DFT results

Task: estimate the DFT-PBEsol result for Hf3Ta2N5 [C2/m].
Answer: density of states within about 0.2 eV of the Fermi energy 0.313 states/eV per atom

Task: estimate the DFT (r2SCAN) result for D03 GaFe3 [No. 225].
Answer: density of states within about 0.2 eV of the Fermi energy 0.947 states/eV per atom, mean Fermi speed 2.910 10⁵ m/s, spin polarization near the Fermi level -65.47 % and largest atomic spin magnetic moment 2.719 μ_B
Experimentally, it has an ordered moment of 1.5 μB (for Fe, 298 K, site A).

Task: estimate the rSCAN result for OsScLa [No. 129].
Answer: density of states within about 0.2 eV of the Fermi energy 0.667 states/eV per atom

Task: estimate the hybrid DFT (HSE06) result for AgCsF5 [No. 12].
Answer: density of states within about 0.2 eV of the Fermi energy 0.060 states/eV per atom